DFT (r2SCAN) gives LiLaW2O8 [P1, triclinic] a cell volume V of 163.7 Å³ and a number of atoms in the cell of 12.
PET-OMat-S (machine-learned potential) predicts that MoGeSi [Fdd2, orthorhombic] has a cell volume V (24 atoms) of 348.6 Å³ and a volume per atom of 14.53 Å³.
DFT (PBEsol) predicts that W2Co3Al [Cmmm, orthorhombic] has a cell volume V of 147.3 Å³ and a number of formula units Z of 2.
DFT (LDA) predicts that Zn2HgS3 [P1, triclinic] has a cell volume V of 222.3 Å³, a number of atoms in the cell of 12 and a volume per atom of 18.52 Å³.